Within DFT-r2SCAN, YAu2Si2 (space group I4/mmm) is found to have an rms Fermi velocity of 0.84 ×10⁶ m/s, an ω_log of 13 meV, an α²F(ω)/ω-weighted RMS phonon energy of 20 meV, an electron-phonon coupling constant λ times mean square phonon energy of 150 meV², a phonon energy at which the cumulative electron-phonon coupling λ(ω) reaches half its total of 12 meV and a high-energy cut-off of the phonon spectrum of 60 meV.